Crystal; Symmetry; Theory; Interband ε2 (0.5 eV); Interband ε2 (0.75 eV); Interband ε2 (1 eV); Interband ε2 (1.25 eV); Interband ε2 (1.5 eV); Interband ε2 (2 eV)
TiCoAl₂; P4/mmm, #123; r2SCAN; 75; 38; 29; 24; 21; 16